DFT results

BaZnSn4 (Cmcm, orthorhombic) by DFT-r2SCAN → energy above hull 108 meV/atom, cohesive energy 3.02 eV/atom, states at Fermi level 0.39 per eV per atom, unenhanced Sommerfeld coefficient 5.52 mJ/(mol K²), density 6.30 g/cm³, formation energy with spin-orbit coupling -0.262 eV/atom